First-principles data

formula, space group, case, theory, frequency ω at which the normalized cumulative κ_L of 100 nm grains reaches 50% [cm⁻¹], frequency ω at which the normalized cumulative κ_L of 100 nm grains reaches 90% [cm⁻¹]
CsGdCdTe3, #63, at 300 K, r2SCAN+rVV10, 33, 80
Ge-III, -, at 600 K, r2SCAN meta-GGA, 59, 132
InNbO4, #30, at 600 K, r2SCAN meta-GGA, 84, 275
Al2(Se2O5)(SeO3)2, Pc, at 300 K, r2SCAN meta-GGA, 54, 204
BaCoOsO6, #149, at 300 K, r2SCAN+U, 64, 203
Ti2V4O9, #165, at 600 K, r2SCAN+U, 111, 262
NaNiIO6, P312, at 600 K, r2SCAN meta-GGA, 96, 258
CoSnO3, #161, at 300 K, r2SCAN+U, 102, 226
russellite Bi2WO6, -, at 300 K, r2SCAN meta-GGA, 92, 459
Ba3Mg2As4, #12, at 600 K, r2SCAN+rVV10, 50, 106
MgZnGeO4, #91, at 300 K, r2SCAN meta-GGA, 97, 233
ordered Zr0.5Ti0.5S3, #6, at 300 K, r2SCAN+rVV10, 85, 167
Na4P3, #63, at 300 K, r2SCAN meta-GGA, 75, 163
HgGaSbTe, #160, at 300 K, r2SCAN+rVV10, 51, 83
Fe3B7O14, #9, at 300 K, r2SCAN+U, 98, 298
BaFe(SeO4)2, #2, at 600 K, r2SCAN+U, 55, 199
Gd3CuGeS7, #173, at 300 K, r2SCAN meta-GGA, 42, 101
LaCuO2, P63/mmc, at 600 K, r2SCAN meta-GGA, 58, 145
Ga2Al4O9, #165, at 600 K, r2SCAN meta-GGA, 114, 388
SiC, #186, at 300 K, r2SCAN meta-GGA, 300, 458
Ca2TaMoO6, #14, at 600 K, r2SCAN+U, 80, 312
Ca5VO6, #12, at 300 K, r2SCAN+U, 143, 266
Cr2ZrS4, #12, at 300 K, r2SCAN meta-GGA, 80, 164
MnCr2F8, #121, at 600 K, r2SCAN+U, 93, 257